Simulation summary

With r2SCAN, we obtain for CaCoF5 in C2/m a unit cell volume (Z = 2) of 203.4 Å³.
Calculations on HfN in P-62m with r2SCAN yield a unit cell volume of 76.43 Å³ and a number of formula units Z of 3.
Calculations on Na5MnZr2F15 in Cmcm with r²SCAN+U yield a unit cell volume of 1198 Å³ and a number of atoms in the cell of 92.
With LAK, we obtain for D022 TaAl3 in I4/mmm a unit cell volume of 127.1 Å³ and a number of atoms in the cell of 8.
Calculations on InGaSbAs in P4/nmm with HSE06 yield a unit cell volume of 186.0 Å³ and a number of formula units Z of 2.
With EAM (force field), we obtain for γ′-Ni3Al in Pm-3m a unit cell volume of 44.11 Å³ and a number of atoms in the cell of 4.
With MACE-MPA-0 (machine-learned potential), we obtain for Nb2Co2GaSb in I-42d a unit cell volume of 401.4 Å³, a number of formula units Z of 4 and a volume per atom of 16.72 Å³.
With PBEsol, we obtain for Cd4GeTe5 in R-3m a unit cell volume (hexagonal axes, Z = 3) of 800.5 Å³ and a volume per atom of 26.68 Å³.
Calculations on WMo3 in P4/mmm with PET-MAD-S 1.6 (machine-learned potential) yield a unit cell volume of 63.45 Å³ and a number of atoms in the cell of 4.
With HSE06, we obtain for Heusler MnRu2Sb a unit cell volume (Z = 4) of 238.4 Å³.
Calculations on Ta14Pt in P4_2/mnm with r2SCAN yield a unit cell volume (30 atoms) of 544.5 Å³.
With r2SCAN, we obtain for Ac2ThN2 in P-3m1 a unit cell volume (5 atoms) of 123.6 Å³.
Calculations on SnGe2Si3C6 in P-62m with r²SCAN+rVV10 yield a unit cell volume (Z = 1) of 187.6 Å³ and a volume per atom of 15.64 Å³.
With PET-OMAD-S (machine-learned potential), we obtain for PbSi2CGe2 in P3m1 a unit cell volume (6 atoms) of 109.1 Å³ and a volume per atom of 18.18 Å³.
Calculations on PuF4 in Ccc2 with r2SCAN yield a unit cell volume (Z = 4) of 262.6 Å³ and a volume per atom of 13.13 Å³.
With PBE, we obtain for LaWC in P4/nmm a unit cell volume (Z = 2) of 122.1 Å³.
With r²SCAN+rVV10, we obtain for K2Th3As3S2 in I4/mmm a unit cell volume (20 atoms) of 566.4 Å³.
Calculations on NbCrP8 in C2 with PET-OMat-S (machine-learned potential) yield a unit cell volume of 323.8 Å³ and a number of formula units Z of 2.
With PBEsol, we obtain for Mg6AgAl in I4/mmm a unit cell volume of 328.2 Å³ and a number of atoms in the cell of 16.
Calculations on chalcopyrite-ordered Ga2SbAs with r²SCAN+rVV10 yield a unit cell volume (16 atoms) of 405.1 Å³.
With SevenNet-l3i5 (machine-learned potential), we obtain for MgCdZn2O4 in P1 a unit cell volume of 107.6 Å³ and a number of atoms in the cell of 8.
With r2SCAN, we obtain for Mn3Co4Al in I4/mmm a unit cell volume of 182.1 Å³ and a number of formula units Z of 2.
With r2SCAN, we obtain for ZrTiN2O in C2/m a unit cell volume (Z = 4) of 243.6 Å³.
With PBE+D3(BJ), we obtain for VHfSSe3 in P3m1 a unit cell volume of 126.3 Å³ and a number of atoms in the cell of 6.
Calculations on TaZrVN3 in P3 with PET-OMat-S (machine-learned potential) yield a unit cell volume of 135.1 Å³ and a number of formula units Z of 2.
With r²SCAN+U, we obtain for LiAgMn2Cl6 in R3 a unit cell volume (hexagonal axes, 30 atoms) of 648.6 Å³.
Calculations on wurtzite BeO in P63mc with WC yield a unit cell volume of 27.97 Å³ and a number of formula units Z of 2.
Calculations on Pd6PtAu3 in Pbam with r2SCAN yield a unit cell volume of 315.4 Å³ and a number of atoms in the cell of 20.
With r²SCAN-L, we obtain for BaTiNiAs2 in I-4m2 a unit cell volume of 217.8 Å³ and a number of atoms in the cell of 10.
With HISS, we obtain for Nb in Fd-3m a unit cell volume of 443.1 Å³ and a number of atoms in the cell of 24.
Calculations on Ru2AgCu5 in P3m1 with r2SCAN yield a unit cell volume (8 atoms) of 103.6 Å³ and a volume per atom of 12.96 Å³.
With r²SCAN+rVV10, we obtain for NaAgPuCl5 in C2/c a unit cell volume (32 atoms) of 884.8 Å³.